| Compound | Symmetry | Theory | Result |
|---|---|---|---|
| hafnium diphosphide (HfP2) | Pnma, No. 62 | r2SCAN | cell volume 196.8 Å³; number of atoms in the cell 12 |
| niobium tantalum selenide (NbTa3Se8) | C2/m, No. 12 | r2SCAN | cell volume (24 atoms) 538.1 Å³ |
| UPtSn | P-62m | PBEsol | cell volume 191.3 Å³; number of atoms in the cell 9 |
| Bi3SbTe6 | Pm, No. 6 | GFN1-xTB (tight binding) | cell volume 303.0 Å³; number of atoms in the cell 10 |